First-principles data

According to r2SCAN, Sc3NiSi2 (space group Pnma) has a modulus of rigidity of 57.0 GPa, a modulus of elasticity in tension of 143 GPa, a Poisson's ratio ν of 0.26, a theoretical density of 3.82 g/cc, a B of 94.6 GPa and an elastic anisotropy index Aᵁ of 0.81.
At the r2SCAN level, Zn4ScLa3 (space group P4/mmm) shows a La 5d PDOS at EF (states/eV/La atom) of 1.48, a La 4f PDOS at EF (states/eV/La atom) of 0.16, a Sc 3d PDOS at EF (states/eV/Sc atom) of 1.24 and a Zn 3d PDOS at EF (states/eV/Zn atom) of 0.016.